DFT results

formula & symmetry & case & method & remark & result \\
\hline
La$_4$SnBi$_2$ & I-42d & - & r²SCAN+rVV10 & - & average net Bader charge per La atom 1.30 e; average net Bader charge per Sn atom -1.89 e; average net Bader charge per Bi atom -1.66 e \\
wurtzite AlN & P63mc & Mg on Al's site next to Zn on Al's site & PBE0 & - & (0/+) charge transition level above the VBM 0.52 eV; (−/0) charge transition level above the VBM 0.96 eV; (2−/−) charge transition level above the VBM 2.10 eV \\
TlCl$_4$ & C2/m & - & r²SCAN+rVV10 & - & EFG tensor eigenvalue V$_{zz}$ for Tl 1.65 ×10²¹ V/m²; electric field gradient asymmetry η at the thallium nucleus 0.43 \\
YNiRh & Imma & - & r²SCAN & - & plasma energy ħω_p 3.80 eV; r.m.s. Fermi speed 3.05 ×10⁵ m/s; ρ$_{0λ}$ product 11.5 ×10⁻¹⁶ Ω m²; minimum plasma frequency 3.54 eV; ħω_p (max) 3.96 eV; resistivity × MFP along the best axis 10.1 ×10⁻¹⁶ Ω m² \\
InAl$_2$P$_3$ & Imm2 & - & GGA-PBEsol & - & v$_L$ (polycrystal) 6.379 km s⁻¹; polycrystalline transverse sound velocity 3.516 km s⁻¹; Θ$_D$ (elastic) 416.7 K \\
Y$_4$Pd$_3$Cu & Pmm2 & - & r²SCAN & - & shear elastic modulus 26.4 GPa; Young's modulus (Y) 71.8 GPa; Poisson coefficient 0.36; theoretical density 6.91 g/cm³; bulk modulus (K) 83.3 GPa; universal anisotropy 0.33 \\
Mg$_4$Sb$_2$O$_9$ & P-3c1 & Sb antisite on the Mg site (Sb$_{Mg}$), Wyckoff position 4d (1/3, 2/3, 0.02), most favorable growth conditions for the defect & r²SCAN with HSE06 band edges & further charges may be stable & formation energy with the Fermi level at midgap 0.31 eV \\
CuAl2-type iron digermanide & - & temp. 600 K & r²SCAN & - & upper cut-off frequency enclosing 50% of the integrated spectral thermal conductivity κ(ω) 78 cm-1; upper cut-off frequency enclosing 90% of the integrated spectral thermal conductivity κ(ω) 197 cm-1 \\